DFT results

When SrIr$_{2}$P$_{2}$ (P3$_{2}$21) is calculated with r2SCAN with spin–orbit coupling (remark: The undoped crystal's own electrons and holes change the coefficient by 10 μV/K or more up to 10¹⁸ per cm³ at 300 K, up to 10²⁰ at 600 K and up to 10²⁰ at 900 K, and the second set's often at heavier doping and lower temperature too. Those values, of which some even have their sign reversed, hang on the gap, and on giving electrons and holes the same relaxation time. r2SCAN usually makes a gap too narrow. HSE06 gives these bands a gap of 0.51 eV), the S$_{a}$ (undoped, 300 K) is -163 μV/K, the S$_{a}$ (undoped, 600 K) is -144 μV/K, the S$_{a}$ (undoped, 900 K) is -129 μV/K, the Seebeck tensor component S$_{cc}$ at room temperature without doping is 40 μV/K, the Seebeck tensor component S$_{cc}$ at 600 K without doping is 52 μV/K and the Seebeck tensor component S$_{cc}$ at 900 K without doping is 32 μV/K. We ran r2SCAN on Ba2V2O7 (P-1) and found that its E$_{hull}$ is 0.0 meV atom⁻¹, its cohesive energy is 6.08 eV atom⁻¹ and its theoretical density is 4.50 g/cm3. We ran r2SCAN with HSE06 band edges on the Hg vacancy (V$_\text{Hg}$) in HgBeSe$_{2}$ (I-42d) (at the allowed chemical potentials that minimize its formation energy) and found that its formation energy at the VBM for charge state +2 is 0.97 eV, its formation energy at the VBM for charge state +1 is 2.08 eV, its formation energy at the VBM for charge state 0 is 1.71 eV, its formation energy at the VBM for charge state -1 is 2.12 eV and its formation energy at the VBM for charge state -2 is 2.71 eV. When rock-salt RbH (Fm-3m) is calculated with HSE06, the ion-clamped dielectric constant is 2.65, the refr. index is 1.63, the Δn is 0.000, the reflectance in the transparent region below the gap is 0.057 and the clamped-ion polarisability is 4.45 Å³ per formula unit. When KCN (Pmmn) is calculated with HSE06, the calculated minimum direct band gap is 7.19 eV. When Ti$_{4}$AuAsN$_{2}$ (P-6m2) is calculated with SevenNet-l3i5 (machine-learned potential), the cell volume per atom is 13.4 Å^3/atom. We ran optPBE-vdW on a neutral Sb vacancy in SrPtSb (P-6m2) (24-atom cell, from the pure elements) and found that its formation enthalpy is 2.64 eV. When MgInSn$_{4}$ (P2$_{1}$/c) is calculated with r2SCAN, the indium 5s occupation number per atom is 1.4, the occupied In 5s band center relative to the Fermi level is -4.84 eV, the indium 5p occupation number per atom is 2.0, the occupied In 5p band center relative to the Fermi level is -3.72 eV, the tin 5s occupation number per atom is 1.6 and the occupied Sn 5s band center relative to the Fermi level is -6.67 eV. When Mg$_{2}$CdO$_{2}$(SO$_{4}$) (P-1) is calculated with r2SCAN, the calculated minimum direct band gap is 3.61 eV. When 1T-Gd$_{2}$CCl$_{2}$ (P-3m1) is calculated with r2SCAN+rVV10, the Weiss temperature is 12 K. We ran Boltzmann equation in r2SCAN, with Ag's mass set to 65.4 on AgZn$_{2}$AlTe$_{4}$ (I-42m) (temperature: 300, mass of: Ag, mass: 65.4) and found that its coherence fraction κ$_{C}$/(κ$_{P}$ + κ$_{C}$) at room temperature from r2SCAN BTE calculations with one element's mass modified is 1.34 %, its 4-phonon to total scattering rate ratio τ$_{4ph}$⁻¹/τ$_{tot}$⁻¹ for heat-carrying modes with one element's mass rescaled (phonon BTE, r2SCAN, 300 K) is 21.5 %, its phonon mean free path at 50% cumulative lattice thermal conductivity at room temperature (BTE, r2SCAN, one element's mass changed) is 159.3 nm, its a-axis lattice thermal conductivity κ$_{lat}$ at room temperature with mass substitution on one element (r2SCAN, phonon BTE) is 6.07 W/(m K), its κ$_{l}$,b (300 K, BTE, r2SCAN, mass substitution on one element) is 6.07 W/(m K) and its κ$_{L}$ along c at room temperature (r2SCAN BTE, mass of one atomic species changed) is 5.72 W/(m K). We ran strained cells' stresses (r2SCAN+rVV10) on Ag3AuIn2Ga2Te8 (P2) and found that its longitudinal elastic constant c$_{l}$ (input to AMSET) is 70 GPa. We ran r2SCAN+rVV10 on (NO$_{2}$)BiF$_{6}$ (Cmmm) and found that its hole eff. mass (c direction) is 3.3 m₀, its a-axis hole mass m$_{h}$,a is 7.0 m₀ and its m*$_{h}$,b is 20 m₀. We ran r2SCAN+rVV10 on Sc(0001) on YF3(010) (β-YF3 structure) (remark: this method failed a lab check: a work of adhesion's change between two substrates) and found that its interfacial cleavage energy is 0.96 J m-2, its adhesion energy W$_{ad}$ (capped at twice the metal's surface energy) is 0.96 J m-2 and its contact angle is 111 °. We ran r2SCAN+rVV10 with HSE06 band edges on hexagonal VB$_{2}$(10-11)/hexagonal ZnS(10-10) [4H polytype] (remark: this method failed a lab check: a barrier's change between two metals on one substrate) and found that its electron barrier height is 1.90 eV and its hole barrier height is 1.54 eV. We ran r2SCAN+rVV10 on Pa2Br8F (Immm) and found that its magnitude of the spin contribution to the protactinium magnetic moment in the presence of SOC is 0.36 μ_B. We ran r2SCAN+rVV10 on LaOF (P4/nmm) and found that its bulk modulus B$_{0}$ is 130 GPa. We ran r2SCAN+rVV10 on V substituting for Si in orthorhombic ZnSiN2 (Pna21) (1 in 8) and found that its net magnetic moment of the simulation cell (spin only) is 1 μ_B and its max. atomic spin moment m$_{s}$ is 0.814 μ_B. We ran PET-OMat-S (machine-learned potential) on CsCaP (P4/nmm) ((001) in-plane biaxial strain of -1%) and found that its cell volume per atom is 35.1 Å^3/atom. We ran HSE06 on NdTaO$_{4}$ (P2/c) (remark: 4f levels left out) and found that its calculated band gap is 5.59 eV. We ran AM05 on BaGa$_{4}$Si$_{3}$ (P4/mmm) and found that its E$_{form}$ is -0.16 eV atom⁻¹. When HfSi$_{5}$N$_{8}$ (F-43m) is calculated with AM05, the CBM effective mass is 0.49 m₀. When AuIBr (P-1) is calculated with r2SCAN+rVV10, the E$_{form}$ is -0.08 eV atom⁻¹. We ran r2SCAN+rVV10 on La$_{3}$YO (Pm-3m) and found that its cell volume per atom is 27.6 Å^3/atom.